First-principles data

At the r2SCAN level, tetragonal Na₂SrCeF₈ [I4̄m2] shows a mean atoms-in-molecules (AIM) basin volume for Na of 8.4 Å³, a mean atoms-in-molecules (AIM) basin volume for Sr of 15.9 Å³, a mean atoms-in-molecules (AIM) basin volume for Ce of 14.9 Å³ and a mean atoms-in-molecules (AIM) basin volume for F of 15.3 Å³.
According to r2SCAN, fcc Ce has a mean atoms-in-molecules (AIM) basin volume for Ce of 25.4 Å³.
According to r2SCAN, cubic ZrMoZn₄ [F4̄3m] has a mean atoms-in-molecules (AIM) basin volume for Zr of 14.4 Å³, a mean atoms-in-molecules (AIM) basin volume for Mo of 19.4 Å³ and a mean atoms-in-molecules (AIM) basin volume for Zn of 13.9 Å³.
According to r2SCAN, orthorhombic Sc₂Pd₂Ge₃ [Cmcm] has a mean atoms-in-molecules (AIM) basin volume for Sc of 12.0 Å³, a mean atoms-in-molecules (AIM) basin volume for Pd of 18.8 Å³ and a mean atoms-in-molecules (AIM) basin volume for Ge of 20.4 Å³.
According to r2SCAN, tetragonal Mg₂Pd₅GeSi₂ [P4/mbm] has a mean atoms-in-molecules (AIM) basin volume for Mg of 6.1 Å³, a mean atoms-in-molecules (AIM) basin volume for Pd of 20.5 Å³, a mean atoms-in-molecules (AIM) basin volume for Ge of 16.1 Å³ and a mean atoms-in-molecules (AIM) basin volume for Si of 13.0 Å³.
At the r2SCAN+rVV10 level, triclinic C₂₂H₂₀N₆O₁₀Zn [P1̄] shows a mean atoms-in-molecules (AIM) basin volume for Zn of 9.1 Å³, a mean atoms-in-molecules (AIM) basin volume for C of 8.9 Å³, a mean atoms-in-molecules (AIM) basin volume for O of 16.8 Å³, a mean atoms-in-molecules (AIM) basin volume for N of 13.7 Å³ and a mean atoms-in-molecules (AIM) basin volume for H of 4.4 Å³.
According to r2SCAN, tetragonal Hf₂Fe₂CoIrAl₂ [P4̄m2] has a mean atoms-in-molecules (AIM) basin volume for Hf of 12.1 Å³, a mean atoms-in-molecules (AIM) basin volume for Fe of 15.5 Å³, a mean atoms-in-molecules (AIM) basin volume for Co of 17.6 Å³, a mean atoms-in-molecules (AIM) basin volume for Ir of 25.1 Å³ and a mean atoms-in-molecules (AIM) basin volume for Al of 6.8 Å³.
According to r2SCAN, trigonal Ti₅Mn₇ [P3̄m1] has a mean atoms-in-molecules (AIM) basin volume for Ti of 11.8 Å³ and a mean atoms-in-molecules (AIM) basin volume for Mn of 16.1 Å³.
According to r2SCAN+rVV10, trigonal Cs₂LiRhCl₆ [P3̄m1] has a mean atoms-in-molecules (AIM) basin volume for Cs of 35.8 Å³, a mean atoms-in-molecules (AIM) basin volume for Li of 3.4 Å³, a mean atoms-in-molecules (AIM) basin volume for Rh of 13.2 Å³ and a mean atoms-in-molecules (AIM) basin volume for Cl of 28.7 Å³.
According to r2SCAN+U, Fe2Cr3O12 [Pbcn] has a mean atoms-in-molecules (AIM) basin volume for Fe of 7.4 Å³, a mean atoms-in-molecules (AIM) basin volume for Cr of 7.3 Å³ and a mean atoms-in-molecules (AIM) basin volume for O of 16.6 Å³.
According to r2SCAN, Ni2RuZn [P4/mmm] has a mean atoms-in-molecules (AIM) basin volume for Ni of 11.2 Å³, a mean atoms-in-molecules (AIM) basin volume for Ru of 13.8 Å³ and a mean atoms-in-molecules (AIM) basin volume for Zn of 11.3 Å³.
According to r2SCAN, hexagonal AuIrS₂ [P6₃/mmc] has a mean atoms-in-molecules (AIM) basin volume for Au of 26.4 Å³, a mean atoms-in-molecules (AIM) basin volume for Ir of 15.7 Å³ and a mean atoms-in-molecules (AIM) basin volume for S of 17.4 Å³.
At the r2SCAN level, MgCuGe [P4/nmm] shows a mean atoms-in-molecules (AIM) basin volume for Mg of 6.4 Å³, a mean atoms-in-molecules (AIM) basin volume for Cu of 14.8 Å³ and a mean atoms-in-molecules (AIM) basin volume for Ge of 27.8 Å³.
According to r2SCAN, trigonal Zn₂GeF₆ [P3̄1m] has a mean atoms-in-molecules (AIM) basin volume for Zn of 8.6 Å³, a mean atoms-in-molecules (AIM) basin volume for Ge of 14.4 Å³ and a mean atoms-in-molecules (AIM) basin volume for F of 13.9 Å³.
At the r2SCAN level, tetragonal La₂ScPd₂ [P4/mbm] shows a mean atoms-in-molecules (AIM) basin volume for La of 24.0 Å³, a mean atoms-in-molecules (AIM) basin volume for Sc of 20.3 Å³ and a mean atoms-in-molecules (AIM) basin volume for Pd of 28.8 Å³.
According to r2SCAN, monoclinic Sr₄Pt₂Al₃ [C2/m] has a mean atoms-in-molecules (AIM) basin volume for Sr of 24.0 Å³, a mean atoms-in-molecules (AIM) basin volume for Pt of 38.5 Å³ and a mean atoms-in-molecules (AIM) basin volume for Al of 25.9 Å³.
At the r2SCAN+rVV10 level, monoclinic Ti₂AsSe₆ [C2/m] shows a mean atoms-in-molecules (AIM) basin volume for Ti of 9.5 Å³, a mean atoms-in-molecules (AIM) basin volume for As of 15.6 Å³ and a mean atoms-in-molecules (AIM) basin volume for Se of 28.8 Å³.
At the r2SCAN+rVV10 level, orthorhombic BaMgSe₂ [Pnma] shows a mean atoms-in-molecules (AIM) basin volume for Ba of 27.3 Å³, a mean atoms-in-molecules (AIM) basin volume for Mg of 6.6 Å³ and a mean atoms-in-molecules (AIM) basin volume for Se of 39.2 Å³.
At the r2SCAN level, Ra(OH)Cl [Pnma] shows a mean atoms-in-molecules (AIM) basin volume for Ra of 28.5 Å³, a mean atoms-in-molecules (AIM) basin volume for O of 16.8 Å³, a mean atoms-in-molecules (AIM) basin volume for H of 2.5 Å³ and a mean atoms-in-molecules (AIM) basin volume for Cl of 30.5 Å³.
According to r2SCAN+rVV10, tetragonal RbK₂AgO [P4/mmm] has a mean atoms-in-molecules (AIM) basin volume for Rb of 29.5 Å³, a mean atoms-in-molecules (AIM) basin volume for K of 23.7 Å³, a mean atoms-in-molecules (AIM) basin volume for Ag of 54.0 Å³ and a mean atoms-in-molecules (AIM) basin volume for O of 21.9 Å³.
According to r2SCAN, monoclinic Y₂Ta₃Ge₄ [P2₁/c] has a mean atoms-in-molecules (AIM) basin volume for Y of 15.0 Å³, a mean atoms-in-molecules (AIM) basin volume for Ta of 17.3 Å³ and a mean atoms-in-molecules (AIM) basin volume for Ge of 21.4 Å³.
At the r2SCAN level, hexagonal Sc₅Pt₉Ge₇ [P6̄] shows a mean atoms-in-molecules (AIM) basin volume for Sc of 11.0 Å³, a mean atoms-in-molecules (AIM) basin volume for Pt of 21.4 Å³ and a mean atoms-in-molecules (AIM) basin volume for Ge of 15.2 Å³.
At the r2SCAN level, Cu3InS4 [Pmn21] shows a mean atoms-in-molecules (AIM) basin volume for Cu of 13.2 Å³, a mean atoms-in-molecules (AIM) basin volume for In of 18.3 Å³ and a mean atoms-in-molecules (AIM) basin volume for S of 23.8 Å³.
According to r2SCAN, Sc4Ru7Si6 [Im-3m] has a mean atoms-in-molecules (AIM) basin volume for Sc of 9.9 Å³, a mean atoms-in-molecules (AIM) basin volume for Ru of 17.8 Å³ and a mean atoms-in-molecules (AIM) basin volume for Si of 15.1 Å³.